DFT results

[r²SCAN+rVV10] Cs2VSe3 in Cmcm (remark: the magnetic order is undecided): magnetic moment = 1.00 μB per formula unit
[DFT (LDA)] tetragonal Al6TaW in P4/mmm, No. 123: magnetic moment = 0.00 μB per formula unit
[r²SCAN+rVV10] B8 MgTe: magnetic moment = 0.00 μB per formula unit
[r²SCAN+rVV10] cubic CaO4Y2 in Fd-3m, No. 227: magnetic moment = 0.00 μB per formula unit
[DFT-HSE06] rhombohedral In2MgSe4 in R-3m, No. 166: magnetic moment = 0.00 μB per formula unit
[DFT-PBEsol] Cu3CoPt2Ni2 in Pmmm (remark: another spin order may be lower): magnetic moment = 3.14 μB per formula unit
[DFT-r2SCAN] trigonal Hf5KS24Sb4Ta3 in P312, No. 149: magnetic moment = 0.00 μB per formula unit
[DFT-r2SCAN] monoclinic NiSi2Ti2 in C2/m, No. 12: magnetic moment = 0.00 μB per formula unit
[DFT-r2SCAN] Ti3SiC in Pm-3m: magnetic moment = 0.00 μB per formula unit
[DFT-r2SCAN] monoclinic Se2Ta2Te in P21/m, No. 11: magnetic moment = 0.00 μB per formula unit
[DFT-r2SCAN] hexagonal C3NTi8 in P63mc, No. 186: magnetic moment = 0.00 μB per formula unit
[DFT-r2SCAN] orthorhombic Ba3O5Zr in Immm, No. 71: magnetic moment = 0.00 μB per formula unit
[DFT-r2SCAN] tetragonal GaO6TaTi in P42nm, No. 102: magnetic moment = 0.00 μB per formula unit
[DFT-HSE06] hexagonal La2O3: magnetic moment = 0.00 μB per formula unit
[DFT-PBE] tetragonal MnSi4V in P4/mmm, No. 123: magnetic moment = 0.00 μB per formula unit
[DFT-r2SCAN] tetragonal MnPd3Zn4 in P4/mmm, No. 123 (remark: other calculations of this phase find no net moment): magnetic moment = 3.68 μB per formula unit
[DFT-r2SCAN] AlZr2SiTe2 in P-4m2: magnetic moment = 0.00 μB per formula unit
[DFT-r2SCAN] rhombohedral Ca4Se3 in R-3m, No. 166: magnetic moment = 0.00 μB per formula unit
[DFT-r2SCAN] antiperovskite Mn3CuN in Pm-3m (remark: the magnetic order is undecided): magnetic moment = 10.69 μB per formula unit
[HSEsol] NaCl-type CrTe: magnetic moment = 4.00 μB per formula unit
[r²SCAN+rVV10] Ni5CuZnGa2As in R3m: magnetic moment = 0.00 μB per formula unit
[r²SCAN+U] triclinic MnO24W7 in P-1, No. 2 (remark: the magnetic order is undecided): magnetic moment = 0.00 μB per formula unit
[DFT-r2SCAN] orthorhombic AcCuO4Sr in Cmcm, No. 63: magnetic moment = 0.00 μB per formula unit
[r²SCAN+rVV10] monoclinic Cd3Ga2Te6 in C2, No. 5: magnetic moment = 0.00 μB per formula unit